Computed values

According to GGA-PBEsol, V5Cr in P63/mmc has a conventional cell volume of 156.5 Å³, a number of atoms in the cell of 12 and a volume per atom of 13.04 Å³.

At the rev-vdW-DF2 level, Te3 Ti1 in P21/m shows a conventional cell volume of 215.2 Å³ and a number of atoms in the cell of 8.

According to LDA, low-cristobalite AlPO4 has a conventional cell volume (Z = 4) of 337.9 Å³ and a volume per atom of 14.08 Å³.

According to r²SCAN, A15 Mo3Sn in Pm-3n has a conventional cell volume of 132.3 Å³ and a number of atoms in the cell of 8.